With r²SCAN, we obtain for Nb5GaSi2 (I4/mcm) a shortest Ga–Ga bond length of 2.55 angstrom, a shortest Nb–Nb bond length of 2.55 angstrom and a minimum Nb–Si interatomic distance of 2.67 angstrom.
Calculations on MgAu2(SO4)4 (#43) with r²SCAN yield a minimum S–O interatomic distance of 1.43 angstrom, a minimum Au–O interatomic distance of 1.98 angstrom and a minimum Mg–O interatomic distance of 2.05 angstrom.
Calculations on Ni3Pd3Pt (#148) with r²SCAN yield a minimum Ni–Pt interatomic distance of 2.55 angstrom and a minimum Ni–Pd interatomic distance of 2.56 angstrom.
Calculations on HfTe3 (hafnium tritelluride) (#63) with r2SCAN+rVV10 yield a shortest Te–Te bond length of 2.83 angstrom and a minimum Hf–Te interatomic distance of 2.94 angstrom.
Calculations on Ca3Al2Si4 (#12) with r²SCAN yield a minimum Al–Si interatomic distance of 2.45 angstrom, a shortest Si–Si bond length of 2.46 angstrom and a minimum Ca–Si interatomic distance of 2.93 angstrom.
Calculations on Zr6AlSb2 (#189) with r²SCAN yield a minimum Zr–Al interatomic distance of 2.73 angstrom and a minimum Zr–Sb interatomic distance of 2.94 angstrom.
With r²SCAN, we obtain for TaIr3In2 (#123) a minimum Ta–Ir interatomic distance of 2.75 angstrom and a minimum Ir–In interatomic distance of 2.80 angstrom.
With r²SCAN, we obtain for Ti5Ru (#123) a minimum Ti–Ru interatomic distance of 2.64 angstrom and a shortest Ti–Ti bond length of 2.83 angstrom.
Calculations on Mn3Pd4Cu (#69) with r²SCAN yield a minimum Mn–Pd interatomic distance of 2.66 angstrom and a minimum Pd–Cu interatomic distance of 2.68 angstrom.
Calculations on Ba3SrFe2O9 (#164) with r2SCAN+U yield a minimum Fe–O interatomic distance of 1.79 angstrom, a minimum Sr–O interatomic distance of 2.36 angstrom and a minimum Ba–O interatomic distance of 2.76 angstrom.
Calculations on BaSb2Se4 (#63) with r2SCAN+rVV10 yield a minimum Sb–Se interatomic distance of 2.76 angstrom and a minimum Ba–Se interatomic distance of 3.17 angstrom.
Calculations on Sc8P3NSe3 (#166) with r²SCAN yield a minimum Sc–N interatomic distance of 2.31 angstrom, a minimum Sc–P interatomic distance of 2.55 angstrom and a minimum Sc–Se interatomic distance of 2.74 angstrom.
With r²SCAN, we obtain for Ca2YMgSe4 (#10) a minimum Mg–Se interatomic distance of 2.80 angstrom, a minimum Y–Se interatomic distance of 2.87 angstrom and a minimum Ca–Se interatomic distance of 2.90 angstrom.
Calculations on Eu5Si3 (#140) with r²SCAN yield a shortest Si–Si bond length of 2.42 angstrom and a minimum Eu–Si interatomic distance of 3.16 angstrom.
Calculations on FeIrZn (#63) with r²SCAN yield a minimum Fe–Ir interatomic distance of 2.58 angstrom and a shortest Zn–Zn bond length of 2.62 angstrom.
With r²SCAN, we obtain for Pd8ZnSe2 (#8) a minimum Pd–Se interatomic distance of 2.51 angstrom and a minimum Pd–Zn interatomic distance of 2.54 angstrom.